Simulation summary

Task: estimate the r2SCAN+rVV10 result for ZrO₂(111) [Fm3̄m]/Sb₂TeSe₂(0001) [R3m].
Answer: work of separation 0.30 J/m² and shortest distance across 3.27 Å